Computed values

According to r2SCAN, SrCa2 (I4/mmm, tetragonal) has a heat of formation of 0.02 eV atom⁻¹.

According to PBE, Mg4SnGeSi2N8 (P1) has a volume per atom of 11.9 A^3/atom.